Simulation summary

crystal	symmetry	case	theory	lowest r2SCAN phonon frequency among zone-center optical and cell-doubling modes [cm-1]
NaLaSe2	R-3m	element: Na	r²SCAN	34